Calculated properties

orthorhombic KNa2P [Pmmn] by LDA -> volume of the conventional unit cell (8 atoms) 207.3 Å³
tetragonal ordered Sc0.8In0.2N [P4/nmm] by r2SCAN -> volume of the unit cell (80 atoms) 1115 Å³
triclinic Cs2GeLi2O4 [P-1] by r2SCAN -> unit cell volume 301.3 Å³, number of atoms in the cell 18
monoclinic ordered Hf0.5Zr0.5Br2 [P21/m] by r2SCAN+rVV10 -> cell volume V 307.0 Å³, number of atoms in the cell 12
monoclinic Co2N5TaZr2 [C2/m] by r2SCAN -> cell volume V 224.2 Å³, number of atoms in the cell 20
Li3SbO4 [P2/c] by r2SCAN -> volume of the unit cell (Z = 2) 150.7 Å³, volume per atom 9.420 Å³
cubic Cs4O [I-43m] by r2SCAN -> unit cell volume (Z = 2) 844.0 Å³
monoclinic Ga2NTi2 [C2/m] by r2SCAN -> unit cell volume 2018 Å³, number of formula units Z 30
rhombohedral Al2B2O7Sr [R-3c] by r2SCAN -> cell volume V (hexagonal axes) 1004 Å³, number of atoms in the cell 72, volume per atom 13.95 Å³
tetragonal BiO2PPd2Y2 [P4mm] by r2SCAN -> unit cell volume (Z = 1) 148.4 Å³
monoclinic Au2Nb4PdPt8 [Cm] by r2SCAN -> conventional cell volume (60 atoms) 958.8 Å³
hexagonal Pt2SnU [P63/mmc] by PBE -> volume of the unit cell (Z = 2) 166.2 Å³
monoclinic Ge2La4Sn5 [P2/m] by r2SCAN -> unit cell volume 313.9 Å³, number of atoms in the cell 11
orthorhombic FePdPt2 [Pmmm] by MACE-MPA-0 (machine-learned potential) -> unit-cell volume 59.60 Å³, number of formula units Z 1
rhombohedral FIrSe [R3m] by r2SCAN+D3(BJ) -> unit-cell volume (hexagonal axes) 154.3 Å³, number of atoms in the cell 9
Ta3Ge [I-4] by r2SCAN -> unit cell volume 553.0 Å³, number of formula units Z 8, volume per atom 17.28 Å³
hexagonal BaMg2 [P63/mmc] by r2SCAN -> unit-cell volume (12 atoms) 405.8 Å³, volume per atom 33.82 Å³
monoclinic ordered SbGaSe1.5Te1.5 [P2/m] by rev-vdW-DF2 -> volume of the conventional unit cell (10 atoms) 275.2 Å³
MgSiN2 [P3m1] by PET-OMat-S (machine-learned potential) -> unit-cell volume 44.40 Å³, number of formula units Z 1, volume per atom 11.10 Å³
RhCuAl2 [Cmme] by r2SCAN+rVV10 -> unit cell volume 209.3 Å³, number of atoms in the cell 16
cubic HgNa [Pm-3m] by r2SCAN+rVV10 -> conventional cell volume 48.00 Å³, number of atoms in the cell 2
tetragonal Cu2LiS4Sb [I-42m] by r2SCAN -> unit cell volume (Z = 2) 321.2 Å³, volume per atom 20.08 Å³
SrZn2AsP [Pnma] by r2SCAN -> conventional cell volume (Z = 4) 418.0 Å³, volume per atom 20.90 Å³
monoclinic C5Ge4Si [Cm] by MACE-MPA-0 (machine-learned potential) -> unit cell volume 241.6 Å³, number of formula units Z 2